Computed values

DFT-r2SCAN run on Ti6IrCu (I4/mmm, no. 139) finished: bulk resistivity times mean free path along the axis where the product is largest = 17.2 ×10⁻¹⁶ Ω m²
r²SCAN+rVV10 run on Cs3Rb2US6 (C2/m, no. 12) finished: bulk resistivity times mean free path along the axis where the product is largest = 366 ×10⁻¹⁶ Ω m², spin polarization of the current = -100 %
DFT-r2SCAN run on ScRuGe (Pnma, no. 62) finished: bulk resistivity times mean free path along the axis where the product is largest = 22.9 ×10⁻¹⁶ Ω m²
DFT-r2SCAN run on CaPtCuGa2 (I-4m2) finished: bulk resistivity times mean free path along the axis where the product is largest = 13.7 ×10⁻¹⁶ Ω m²
r²SCAN+rVV10 run on La5BiSb4 (R-3m, no. 166) finished: bulk resistivity times mean free path along the axis where the product is largest = 208 ×10⁻¹⁶ Ω m²
DFT-r2SCAN run on BaAuZn (P-6m2, no. 187) finished: bulk resistivity times mean free path along the axis where the product is largest = 15.9 ×10⁻¹⁶ Ω m²
DFT-r2SCAN run on Ti3AlN (Cmcm, no. 63) finished: bulk resistivity times mean free path along the axis where the product is largest = 50.1 ×10⁻¹⁶ Ω m²
DFT-r2SCAN run on Ti3MoGa4 (Pmn21, no. 31) finished: bulk resistivity times mean free path along the axis where the product is largest = 25.3 ×10⁻¹⁶ Ω m²
DFT-r2SCAN run on SrZn2InGe (I4mm, no. 107) finished: bulk resistivity times mean free path along the axis where the product is largest = 45.9 ×10⁻¹⁶ Ω m²
DFT-r2SCAN run on Sr2Pt3Zn4 (Cmce, no. 64) finished: bulk resistivity times mean free path along the axis where the product is largest = 31.6 ×10⁻¹⁶ Ω m²
DFT-r2SCAN run on La6InGe2S14 (P3, no. 143) finished: bulk resistivity times mean free path along the axis where the product is largest = 511 ×10⁻¹⁶ Ω m²
DFT-r2SCAN run on BaRh4As2 (P42/mnm, no. 136) finished: bulk resistivity times mean free path along the axis where the product is largest = 30.3 ×10⁻¹⁶ Ω m²